{"formula": "BNaO8P2Sr", "sg": "Cc", "xc": "hybrid DFT (HSE06)", "theoretical E_gap [eV]": 7.12}
{"formula": "Ce2YRu2", "sg": "C2/c", "xc": "DFT (r2SCAN)", "electric field gradient Vzz at Y [×10²¹ V/m²]": 6.31, "asymmetry parameter η of the Y EFG tensor": 0.21, "electric field gradient Vzz at Ru [×10²¹ V/m²]": 15.3, "asymmetry parameter η of the Ru EFG tensor": 0.84, "modulus of the ruthenium nuclear quadrupole coupling e²Qq/h [MHz]": 170, "highest-frequency Ru NQR line [MHz]": 46.1}
{"formula": "AcNaO8Tc2", "sg": "I-4", "xc": "r²SCAN shifted to the HSE06 gap", "theoretical absorption onset relative to the band gap [eV]": 0.28, "photon energy hν at the 10 per micron onset of direct absorption [eV]": 1.92, "absorption coefficient at 589 nm from direct transitions [per μm]": 0.83, "maximum theoretical PV efficiency for a 0.5-micrometer-thick absorber (direct absorption only) [%]": 18.2}
{"formula": "Al2N4ScY", "sg": "Cmmm", "case": "external pressure of 6 GPa", "xc": "r²SCAN+rVV10", "cell volume per atom [Å^3/atom]": 10.7}